Simulation summary

At the r²SCAN with HSE06 band edges level, Ti4Ag2O9 [C2/m] shows a p-type Fermi-level pinning energy relative to the valence band maximum of 0.97 eV and an n-type doping limit below the CBM of 1.93 eV.
At the vdW-DF2 level, Pd2Ni2Ba2Sb3 [I-4m2] (with the lattice vectors of Ba2Pt2Pd2Sb3) shows an average DOS within approximately ±0.2 eV of the Fermi level of 0.746 states/eV per atom.
At the r²SCAN level, Ga3AuY2 [P3m1] shows a formation energy from the elements of -0.8 eV/atom.
According to PBEsol, BiSr2Cl [R-3m] has a lowest ω_opt(Γ) (< 0 if imaginary) of 64.49 1/cm.
At the r²SCAN + SOC level, CuAlTeSe [I212121] (remark: The undoped crystal's own electrons and holes change the coefficient by 10 μV/K or more up to 10¹⁸ per cm³ at 900 K, and the second set's often at heavier doping and lower temperature too. Those values hang on the gap, and on giving electrons and holes the same relaxation time. r2SCAN usually makes a gap too narrow. HSE06 gives these bands a gap of 1.70 eV) shows an intrinsic electrical conductivity in the a direction divided by the relaxation time at 600 K of 7.5e-05 ×10¹⁸ per Ω m s, an intrinsic electrical conductivity in the a direction divided by the relaxation time at 900 K of 0.0058 ×10¹⁸ per Ω m s, an intrinsic electrical conductivity in the b direction divided by the relaxation time at 600 K of 7.8e-05 ×10¹⁸ per Ω m s, an intrinsic electrical conductivity in the b direction divided by the relaxation time at 900 K of 0.0060 ×10¹⁸ per Ω m s, an undoped electrical conductivity over relaxation time along the c axis at 600 K of 8e-05 ×10¹⁸ per Ω m s and an undoped electrical conductivity over relaxation time along the c axis at 900 K of 0.0059 ×10¹⁸ per Ω m s.
According to r²SCAN, Pb2InAuCa4 [R-3m] has an average Ca Bader charge of 1.35 e, an average Au Bader charge of -1.49 e, an average In Bader charge of -0.77 e and an average Pb Bader charge of -1.56 e.
According to DD-RSH-CAM with spin-orbit coupling, wurtzite CdSe [P63mc] has a theoretical E_gap of 1.9 eV. Measurements on it find a band gap of 1.7 eV (300 K).
At the r²SCAN+rVV10 level, cubic strontium sulfide (100)/rhombohedral RbLaSe2(10-11) shows an ideal work of separation (W_sep) of 0.36 J/m2, a minimum atom–atom distance between film and substrate of 3.03 Å and an interface dipole barrier of 0.18 eV.
At the r²SCAN with HSE06 band edges level, a Rb_i center in PdRb3H5 [P4/mbm] (μi fixed by the host's decomposition phases) (remark: further charges may be stable) shows a formation energy with the Fermi level at midgap of 0.48 eV.
At the PET-MAD-S 1.6 (machine-learned potential) level, Cu2RaCl6 [Immm] (remark: without LO-TO splitting) shows a top zone-centre optical mode of 344 1/cm.
At the r²SCAN+U level, VCoFrF6 [C2/m] shows a Nv at room temperature of 5.3e+20 cm⁻³, a splitting between the top valence band and the next same-spin band of 0.16 eV and an absolute VBM↑–VBM↓ separation of 1.20 eV.
According to r²SCAN, SnCa3 [Pm-3m] has an rms electron velocity at the Fermi level of 2.50 10⁵ m/s.
At the r²SCAN level, Ni2Hf3Si2Ge2 [Cm] shows an average nearest-neighbor distance around Si (CN = 3) of 2.330 Å and an average nearest-neighbor distance around Ge (CN = 3) of 2.377 Å.
According to r²SCAN, Au4AgPdMg2 [P4/mmm] has an average interband ε₂ between 800 and 2500 nm of 20.
According to r²SCAN + SOC, electron carriers in GeTeSe [Immm] (remark: The undoped crystal's own electrons and holes change the coefficient by 10 μV/K or more up to 10²¹ per cm³ at 300 K, up to 10²¹ at 600 K and up to 10²¹ at 900 K, and the second set's often at heavier doping and lower temperature too. Those values, of which some even have their sign reversed, hang on the overlap, and on giving electrons and holes the same relaxation time. r2SCAN can close a real gap) has a Seebeck coefficient α for a doping density of 1e+18/cm³ at 600 K of 6 μV K⁻¹, a Seebeck coefficient α for a doping density of 1e+19/cm³ at 600 K of 6 μV K⁻¹, a Seebeck coefficient α for a doping density of 1e+20/cm³ at 600 K of 3 μV K⁻¹ and a Seebeck coefficient α for a doping density of 1e+21/cm³ at 600 K of -25 μV K⁻¹.
According to r²SCAN + SOC, SrSbSe2F [P4/nmm] (remark: The undoped crystal's own electrons and holes change the coefficient by 10 μV/K or more up to 10¹⁹ per cm³ at 300 K, up to 10¹⁹ at 600 K and up to 10²⁰ at 900 K, and the second set's often at heavier doping and lower temperature too. Those values, of which some even have their sign reversed, hang on the gap, and on giving electrons and holes the same relaxation time. r2SCAN usually makes a gap too narrow. HSE06 gives these bands a gap of 0.06 eV) has an intrinsic electrical conductivity in the a direction divided by the relaxation time at room temperature of 5.1 ×10¹⁸ per Ω m s, an intrinsic electrical conductivity in the a direction divided by the relaxation time at 600 K of 12 ×10¹⁸ per Ω m s, an intrinsic electrical conductivity in the a direction divided by the relaxation time at 900 K of 21 ×10¹⁸ per Ω m s, an undoped electrical conductivity over relaxation time along the c axis at room temperature of 0.0017 ×10¹⁸ per Ω m s, an undoped electrical conductivity over relaxation time along the c axis at 600 K of 0.0039 ×10¹⁸ per Ω m s and an undoped electrical conductivity over relaxation time along the c axis at 900 K of 0.0078 ×10¹⁸ per Ω m s.